First-principles data

| Compound | Symmetry | Method | Result |
|---|---|---|---|
| YMg$_{3}$Pd$_{12}$ | P4/mmm, No. 123 | r²SCAN | main component V$_{zz}$ of the EFG tensor at Y -0.72 ×10²¹ V/m²; EFG asymmetry parameter η at the Y site 0.00 |
| Fe3NiIr2 | Cmmm | r²SCAN | main component V$_{zz}$ of the EFG tensor at Ni -0.63 ×10²¹ V/m²; magnitude of the Ni quadrupole coupling constant 2.47 MHz; highest-frequency Ni NQR line 1.23 MHz |
| NiInTe2 | I-42d | r²SCAN+rVV10 | main component V$_{zz}$ of the EFG tensor at Ni -0.91 ×10²¹ V/m²; EFG asymmetry parameter η at the Ni site 0.00; magnitude of the Ni quadrupole coupling constant 3.56 MHz; highest-frequency Ni NQR line 1.78 MHz; main component V$_{zz}$ of the EFG tensor at In 1.93 ×10²¹ V/m²; EFG asymmetry parameter η at the In site 0.00 |
| Ba$_{6}$Rh$_{2}$Ag | P$\bar{3}$1m, No. 162 | r²SCAN | main component V$_{zz}$ of the EFG tensor at Ag -0.31 ×10²¹ V/m²; EFG asymmetry parameter η at the Ag site 0.00 |
| Ca$_{2}$CdAsP | Cmc2$_{1}$, No. 36 | r²SCAN+rVV10 | main component V$_{zz}$ of the EFG tensor at Cd 5.70 ×10²¹ V/m²; EFG asymmetry parameter η at the Cd site 0.78; main component V$_{zz}$ of the EFG tensor at As 11.2 ×10²¹ V/m²; EFG asymmetry parameter η at the As site 0.88; magnitude of the As quadrupole coupling constant 84.4 MHz; highest-frequency As NQR line 47.3 MHz |
| MgSnSb | P2$_{1}$/m, No. 11 | r²SCAN+rVV10 | main component V$_{zz}$ of the EFG tensor at Sb 15.8 ×10²¹ V/m²; EFG asymmetry parameter η at the Sb site 0.61; magnitude of the Sb quadrupole coupling constant 207 MHz; highest-frequency Sb NQR line 58.4 MHz |
| Ti2Pt9Sn | P4/mmm | r²SCAN | main component V$_{zz}$ of the EFG tensor at Ti -0.08 ×10²¹ V/m²; EFG asymmetry parameter η at the Ti site 0.00; magnitude of the Ti quadrupole coupling constant 0.472 MHz; highest-frequency Ti NQR line 0.101 MHz; main component V$_{zz}$ of the EFG tensor at Sn 4.48 ×10²¹ V/m²; EFG asymmetry parameter η at the Sn site 0.00 |
| HfZrFe$_{4}$ | F$\bar{4}$3m, No. 216 | r²SCAN | main component V$_{zz}$ of the EFG tensor at Hf 0.00 ×10²¹ V/m²; main component V$_{zz}$ of the EFG tensor at Zr 0.00 ×10²¹ V/m²; main component V$_{zz}$ of the EFG tensor at Fe -5.18 ×10²¹ V/m²; EFG asymmetry parameter η at the Fe site 0.00 |
| Sc2HfZr3N6 | C2/m | r²SCAN | main component V$_{zz}$ of the EFG tensor at Sc 0.25 ×10²¹ V/m²; EFG asymmetry parameter η at the Sc site 0.65; magnitude of the Sc quadrupole coupling constant 1.31 MHz; highest-frequency Sc NQR line 0.269 MHz; main component V$_{zz}$ of the EFG tensor at Hf 1.86 ×10²¹ V/m²; EFG asymmetry parameter η at the Hf site 0.63 |
| Sr$_{2}$Rh$_{2}$Sn | Fdd2, No. 43 | r²SCAN | main component V$_{zz}$ of the EFG tensor at Sn -14.9 ×10²¹ V/m²; EFG asymmetry parameter η at the Sn site 0.02 |
| PaCo$_{2}$Ir | P4/mmm, No. 123 | r²SCAN | main component V$_{zz}$ of the EFG tensor at Co -2.66 ×10²¹ V/m²; EFG asymmetry parameter η at the Co site 0.95; magnitude of the Co quadrupole coupling constant 27.0 MHz; highest-frequency Co NQR line 5.23 MHz |
| Zr2V2Ru | I4/mmm | r²SCAN | main component V$_{zz}$ of the EFG tensor at Zr -2.81 ×10²¹ V/m²; EFG asymmetry parameter η at the Zr site 0.46; magnitude of the Zr quadrupole coupling constant 12.0 MHz; highest-frequency Zr NQR line 3.46 MHz; main component V$_{zz}$ of the EFG tensor at V 2.60 ×10²¹ V/m²; EFG asymmetry parameter η at the V site 0.14 |
| Mg$_{4}$Ru$_{5}$P$_{2}$ | Pbam, No. 55 | r²SCAN | main component V$_{zz}$ of the EFG tensor at P 2.80 ×10²¹ V/m²; EFG asymmetry parameter η at the P site 0.01 |
| Na3Tl3SnCl8 | R-3m | r²SCAN+rVV10 | main component V$_{zz}$ of the EFG tensor at Sn 1.01 ×10²¹ V/m²; EFG asymmetry parameter η at the Sn site 0.00 |
| Zn$_{2}$P$_{2}$Se$_{6}$ | R$\bar{3}$, No. 148 | r²SCAN+rVV10 | main component V$_{zz}$ of the EFG tensor at Zn -0.92 ×10²¹ V/m²; EFG asymmetry parameter η at the Zn site 0.00; magnitude of the Zn quadrupole coupling constant 2.71 MHz; highest-frequency Zn NQR line 0.812 MHz; main component V$_{zz}$ of the EFG tensor at P -0.36 ×10²¹ V/m²; EFG asymmetry parameter η at the P site 0.00 |
| C$_{15}$H$_{14}$INO | P2$_{1}$, No. 4 | r²SCAN+rVV10 | main component V$_{zz}$ of the EFG tensor at O 17.5 ×10²¹ V/m²; EFG asymmetry parameter η at the O site 0.73; magnitude of the O quadrupole coupling constant 10.8 MHz; highest-frequency O NQR line 3.00 MHz; main component V$_{zz}$ of the EFG tensor at N -8.42 ×10²¹ V/m²; EFG asymmetry parameter η at the N site 0.05 |
| Ti$_{6}$ZnTe$_{2}$ | P$\bar{6}$2m, No. 189 | r²SCAN | main component V$_{zz}$ of the EFG tensor at Zn -4.44 ×10²¹ V/m²; EFG asymmetry parameter η at the Zn site 0.00; magnitude of the Zn quadrupole coupling constant 13.1 MHz; highest-frequency Zn NQR line 3.93 MHz; main component V$_{zz}$ of the EFG tensor at Te -0.29 ×10²¹ V/m²; EFG asymmetry parameter η at the Te site 0.00 |
| ScPd$_{2}$Ge$_{3}$ | I4/mmm, No. 139 | r²SCAN | main component V$_{zz}$ of the EFG tensor at Sc 0.96 ×10²¹ V/m²; EFG asymmetry parameter η at the Sc site 0.00; magnitude of the Sc quadrupole coupling constant 5.11 MHz; highest-frequency Sc NQR line 1.10 MHz |
| KSnCl3 | R3c | r²SCAN+rVV10 | main component V$_{zz}$ of the EFG tensor at K 1.18 ×10²¹ V/m²; EFG asymmetry parameter η at the K site 0.00; magnitude of the K quadrupole coupling constant 1.72 MHz; highest-frequency K NQR line 0.861 MHz; main component V$_{zz}$ of the EFG tensor at Sn -12.7 ×10²¹ V/m²; EFG asymmetry parameter η at the Sn site 0.00 |
| Rb$_{3}$CrH$_{6}$ | Fm$\bar{3}$m, No. 225 | r²SCAN | main component V$_{zz}$ of the EFG tensor at Cr 0.00 ×10²¹ V/m²; main component V$_{zz}$ of the EFG tensor at H 0.75 ×10²¹ V/m²; EFG asymmetry parameter η at the H site 0.00; magnitude of the H quadrupole coupling constant 0.052 MHz; highest-frequency H NQR line 0.039 MHz |
| Ba$_{2}$SnAsP | P2$_{1}$/m, No. 11 | r²SCAN+rVV10 | main component V$_{zz}$ of the EFG tensor at Sn -14.8 ×10²¹ V/m²; EFG asymmetry parameter η at the Sn site 0.40; main component V$_{zz}$ of the EFG tensor at As 19.2 ×10²¹ V/m²; EFG asymmetry parameter η at the As site 0.25; magnitude of the As quadrupole coupling constant 145 MHz; highest-frequency As NQR line 73.1 MHz |
| Hf$_{2}$GaAl$_{6}$ | C2/m, No. 12 | r²SCAN | main component V$_{zz}$ of the EFG tensor at Hf -11.7 ×10²¹ V/m²; EFG asymmetry parameter η at the Hf site 0.64; magnitude of the Hf quadrupole coupling constant 952 MHz; highest-frequency Hf NQR line 195 MHz; main component V$_{zz}$ of the EFG tensor at Ga 11.7 ×10²¹ V/m²; EFG asymmetry parameter η at the Ga site 0.04 |
| Y$_{2}$Ni$_{2}$Ga$_{7}$Ge | I4mm, No. 107 | r²SCAN | main component V$_{zz}$ of the EFG tensor at Ge 13.1 ×10²¹ V/m²; EFG asymmetry parameter η at the Ge site 0.00; magnitude of the Ge quadrupole coupling constant 62.2 MHz; highest-frequency Ge NQR line 10.4 MHz |
| SrTi$_{2}$As$_{2}$O | P4/mmm, No. 123 | r²SCAN | main component V$_{zz}$ of the EFG tensor at Sr 0.53 ×10²¹ V/m²; EFG asymmetry parameter η at the Sr site 0.04; magnitude of the Sr quadrupole coupling constant 3.93 MHz; highest-frequency Sr NQR line 0.655 MHz; main component V$_{zz}$ of the EFG tensor at Ti 7.48 ×10²¹ V/m²; EFG asymmetry parameter η at the Ti site 0.07 |